{"formula": "B6Ba2Ir3Os3Sr", "sg": "F222, No. 22", "case": "(111)-oriented surface", "xc": "DFT-r2SCAN", "specific surface energy [J/m²]": 1.4}
{"formula": "FeMn3Si4", "sg": "R3, No. 146", "case": "(10-11)-oriented surface", "xc": "DFT-r2SCAN", "specific surface energy [J/m²]": 1.8}
{"formula": "Fe5Al2Si", "sg": "I4/mmm", "case": "(114) surface", "xc": "DFT-r2SCAN", "specific surface energy [J/m²]": 1.8}
{"formula": "As4CdMg", "sg": "F222, No. 22", "case": "(131)-oriented surface", "xc": "DFT-r2SCAN", "remark": "may be polar", "specific surface energy [J/m²]": 0.6}
{"formula": "In3MgY4", "sg": "I4/mmm, No. 139", "case": "(100)-oriented surface, 13.1 Å thick", "xc": "DFT-PBEsol", "specific surface energy [J/m²]": 1.1}
{"formula": "Ir2MoO6", "sg": "P42/mnm", "case": "(210) surface", "xc": "DFT-r2SCAN", "specific surface energy [J/m²]": 1.6}
{"formula": "N3NbZr3", "sg": "Cmcm, No. 63", "case": "(001)-oriented surface, 9.2 Å thick", "xc": "DFT-r2SCAN", "specific surface energy [J/m²]": 1.7}
{"formula": "Ba3Sc4O9", "sg": "R-3m", "case": "(02-27) surface, ending in Ba3Sc4O9 over Ba3Sc4O9", "xc": "DFT-r2SCAN", "specific surface energy [J/m²]": 1.1}
{"formula": "Zn3Mn9O16", "sg": "P-4m2", "case": "(110) surface", "xc": "DFT-r2SCAN", "specific surface energy [J/m²]": 1.2}
{"formula": "Ir3Rh2", "sg": "I4/mmm, No. 139", "case": "(110)-oriented surface, 7.6 Å thick", "xc": "PET-OMAD-S (machine-learned potential)", "specific surface energy [J/m²]": 3.0}
{"formula": "GaGeHf2", "sg": "P2_1/m, No. 11", "case": "(011)-oriented surface", "xc": "DFT-r2SCAN", "specific surface energy [J/m²]": 1.8}
{"formula": "Cl2Er", "sg": "F-43m, No. 216", "case": "(211)-oriented surface", "xc": "r²SCAN+D4", "specific surface energy [J/m²]": 0.5}
{"formula": "Mg2Pd2In3", "sg": "C2/m", "case": "(110) surface, 7.8 Å film", "xc": "DFT-r2SCAN", "remark": "doubtful: the cells may differ in a second way, such as a distortion that only some of them made, so their differences needn't come from the stated change", "specific surface energy [J/m²]": 0.8}
{"formula": "Ca2MgRh2", "sg": "P4/mbm, No. 127", "case": "(100)-oriented surface, 6.9 Å thick", "xc": "SevenNet-0 (machine-learned potential)", "specific surface energy [J/m²]": 0.7}
{"formula": "Al2O7Sb2Sr", "sg": "R-3, No. 148", "case": "(0001)-oriented surface", "xc": "DFT-r2SCAN", "specific surface energy [J/m²]": 0.8}
{"formula": "Au8Hf7In8Sc", "sg": "F-43m, No. 216", "case": "(331)-oriented surface", "xc": "DFT-r2SCAN", "specific surface energy [J/m²]": 1.7}